DFT results

| compound | space group | system | method | remark | result |
|---|---|---|---|---|---|
| Hf–Sc–O–N glass (33.6 at.% Hf, 3.3 at.% Sc, 44.8 at.% O and 18.3 at.% N) | - | - | r2SCAN+rVV10 | a learned potential made the glass | harmonic c$_V$ at 500 K 0.312 kJ/(kg K); harmonic c$_V$ at 600 K 0.323 kJ/(kg K) |
| Bi1 Cu1 S3 Sr1 | P2$_1$/m, #11 | - | r²SCAN | - | u$_{rms}$(Sr) along a at 298 K 0.108 angstrom; rms vibrational amplitude of Sr in the b direction at 298 K 0.091 angstrom; √⟨u_c²⟩ of Sr at 298 K 0.114 angstrom; u$_{rms}$(Bi) along a at 298 K 0.108 angstrom; rms vibrational amplitude of Bi in the b direction at 298 K 0.097 angstrom; √⟨u_c²⟩ of Bi at 298 K 0.114 angstrom |
| Ba2 Bi1 S5 Sb1 | Cmc2$_1$, #36 | - | r2SCAN with spin–orbit coupling | The undoped crystal's own electrons and holes change the coefficient by 10 μV/K or more up to 10²⁰ per cm³ at 300 K, up to 10²⁰ at 600 K and up to 10²⁰ at 900 K, and the second set's often at heavier doping and lower temperature too. Those values hang on the gap, and on giving electrons and holes the same relaxation time. r2SCAN can close a real gap. HSE06 gives these bands a gap of 0.22 eV | c-axis electrical conductivity per relaxation time σ/τ of the undoped material at 300 K 1.7 ×10¹⁸ per Ω m s; c-axis electrical conductivity per relaxation time σ/τ of the undoped material at 600 K 4.3 ×10¹⁸ per Ω m s; c-axis electrical conductivity per relaxation time σ/τ of the undoped material at 900 K 7.3 ×10¹⁸ per Ω m s |
| Ca4 Ir1 O6 | R-3c, #167 | - | r²SCAN | - | closest Ir–O contact distance 2.03 angstrom; closest Ca–O contact distance 2.32 angstrom |
| Au1 N1 Sc2 Zr1 | P4/mmm, #123 | - | r²SCAN | - | formation energy -1.2 eV/atom |
| As2 Cl9 Cs3 | P-3m1, #164 | Ba on the Cs site (site 2 of 2), 1 of 6 replaced | MS-PBEl | - | net μ$_{spin}$ per cell 1 μB; maximum spin magnetic moment on a single atom 0.417 μB |
| NbPd2 | Immm | at 12 GPa | LDA | - | density of states within about 0.2 eV of the Fermi energy 0.586 states/eV per atom; average Fermi velocity 5.809 10⁵ m/s |
| LaPdGe | P63/mmc | - | r²SCAN | - | ρλ along the c-axis 24.35 10⁻¹⁶ Ω m² |
| orthorhombic CuGeO$_3$ | - | - | r2SCAN+rVV10 shifted to the HSE06 gap | - | n (E ∥ a, λ = 589 nm) 1.86; n$_b$(589 nm) 2.04; c-axis refractive index at 589 nm 1.91 |
| Ir6 La1 Sn4 | P-6m2, #187 | - | r²SCAN | - | real relative permittivity (n² − k²) at 633 nm 4.9; imaginary dielectric function ε$_2$(633 nm) 23 |
| Rh6 Sb4 Sc1 | P-6m2, #187 | - | r²SCAN | - | V$_{zz}$(Sc) -1.45 ×10²¹ V/m²; asymmetry parameter of the electric field gradient at Sc 0.00; magnitude of e²qQ/h at the Sc site 7.73 MHz; highest nuclear quadrupole resonance frequency of scandium 1.66 MHz |
| (1 0 0)-oriented S1 Te2 Zn3 surface | Imm2, #44 | 12.4 Å thick layer | WC | - | surface IP 5.4 eV |